Simulation summary

1. Sr2RuH6 (Fm-3m): PET-OMAD-S (machine-learned potential) cell volume (36 atoms) 424.9 Å³
2. intermetallic CaMg₆Y (P4/mmm): DFT (PBEsol) cell volume 204.8 Å³, number of formula units Z 1
3. antiperovskite Ba₃SnO: DFT (PBEsol) cell volume (Z = 1) 156.4 Å³
4. TiBr₂Cl (Ama2): r²SCAN+rVV10 cell volume 425.3 Å³, number of atoms in the cell 16, volume per atom 26.58 Å³
5. SrTiF₆ (strontium hexafluorotitanate) (Fm3̄m): PET-OMat-S (machine-learned potential) cell volume 647.2 Å³, number of formula units Z 4
6. Ba₂SrGa₂AsP₃ (Cm): r²SCAN50+SOC cell volume (18 atoms) 477.4 Å³, volume per atom 26.52 Å³
7. Mn₂CrSnS₆ (manganese chromium tin sulfide) (R3): SevenNet-0 (machine-learned potential) cell volume (hexagonal axes) 557.7 Å³, number of formula units Z 3
8. KAu3S2 (P-3m1): HSEsol cell volume 160.0 Å³, number of atoms in the cell 6
9. ZnGa₂GeO₆ (P3̄m1): BEEF-vdW cell volume (Z = 1) 120.9 Å³, volume per atom 12.09 Å³
10. intermetallic MnFeRuGa (Cm): r2SCAN meta-GGA cell volume 210.9 Å³, number of formula units Z 4
11. GeSe₃ (P1): r²SCAN+rVV10 cell volume 2183 Å³, number of formula units Z 20
12. NiSi (nickel monosilicide) (P2₁/c): DFT (PBEsol) cell volume (8 atoms) 92.54 Å³
13. CuPdTe₃ (copper palladium telluride) (R3m): optB86b-vdW cell volume (hexagonal axes, 15 atoms) 374.4 Å³
14. CaZn3O4 (R3m): DFT (PBE) cell volume (hexagonal axes) 330.3 Å³, number of atoms in the cell 24, volume per atom 13.76 Å³
15. RbCu2S3 (Cmcm): r2SCAN meta-GGA cell volume 526.3 Å³, number of formula units Z 4, volume per atom 21.93 Å³
16. LaSb3O9 (Cmcm): r²SCAN+rVV10 cell volume 682.8 Å³, number of formula units Z 4